{"compound": "SnPbBe2SeTe3", "space_group": "Pm", "method": "DFT (r2SCAN)", "electron effective mass [m_e]": 0.27}
{"compound": "C15H10N2O", "space_group": "P-1", "method": "r²SCAN+rVV10", "electron effective mass [m_e]": 10.00}